First-principles data

| Crystal | Symmetry | Case | Functional | Remark | Result |
|---|---|---|---|---|---|
| CuSe2(010) deposited on CaF2(111) | - | - | r2SCAN+rVV10 with HSE06 band edges | this method failed a lab check: a barrier's change between two metals on one substrate | electron Schottky barrier 4.98 eV; hole Schottky barrier 4.52 eV |
| RbSiH | P2_1/m | - | r2SCAN+rVV10 shifted to the HSE06 gap | - | calculated optical absorption onset relative to E_g 0.12 eV; direct-transition absorption onset at α = 10 × 10⁴ cm⁻¹ 2.09 eV; α_direct at λ = 589 nm 10 per μm; photovoltaic efficiency limit of a 0.5 μm film from direct optical transitions 28.7 % |
| YRhPtAu | Pmmm | - | r²SCAN | - | rigidity modulus 68.5 GPa; Young's modulus E 180 GPa; Poisson's ratio (μ) 0.31; density 13.9 g/cm3; hydrostatic bulk modulus 162 GPa; universal anisotropy 0.31 |
| non-crystalline Ti33.33O66.67 (at.%) | - | N interstitial defect (N_i), arithmetic mean over sites | r²SCAN | the same calculation in HSE06 failed its lab check; a learned potential made the glass | (0/+) CTL above the VBM 1.55 eV; (-/0) CTL above the VBM 2.07 eV; (2-/-) CTL above the VBM 2.90 eV; (3-/2-) CTL above the VBM 1.73 eV; (2-/0) CTL above the VBM 2.48 eV; (3-/-) CTL above the VBM 2.31 eV |
| AcMg4In2 | R-3m | - | r²SCAN | - | R(450 nm) 68 %; R(550 nm) 65 %; R(633 nm) 63 %; R(650 nm) 62 % |
| CuBO2 | I-42d | - | r²SCAN | - | effective mass of conduction electrons within the a–b plane 0.50 m_0; m_e*[001] 0.63 m_0 |
| TiPd2O6 | P-31m | - | vdW-DF | - | frequency of the lowest Γ-point optical mode (negative values denote imaginary frequencies) 161.3 cm⁻¹ |
| Fr2Cd2O3 | C2/m | - | r²SCAN | - | formation energy per atom -1.18 eV/atom |
| PbO | Aem2 | - | r2SCAN+rVV10 | has imaginary modes | maximum imaginary frequency in the phonon spectrum (given as negative) -120 cm⁻¹; high-frequency edge of the phonon DOS 533 cm⁻¹; highest longitudinal-optic mode frequency at the Brillouin zone centre 533 cm⁻¹ |
| FrGaP | Immm | - | r2SCAN+rVV10 | - | R(450 nm) 26 %; R(550 nm) 23 %; R(633 nm) 22 %; R(650 nm) 21 % |
| RbAuSeS2 | C2/c | - | r2SCAN+rVV10 | - | electric field gradient (EFG) V_zz at rubidium nuclei 2.50 ×10²¹ V/m²; asymmetry parameter η of the Rb EFG tensor 0.40; size of the Rb NMR quadrupolar coupling C_Q 8.05 MHz; highest zero-field quadrupole resonance frequency of the Rb nuclei 4.13 MHz; electric field gradient (EFG) V_zz at selenium nuclei -65.2 ×10²¹ V/m²; asymmetry parameter η of the Se EFG tensor 0.34 |
| TiPd8Sb2 | Immm | - | r²SCAN | - | real permittivity ε′ at 633 nm -5.2; Im(ε) at 633 nm 27 |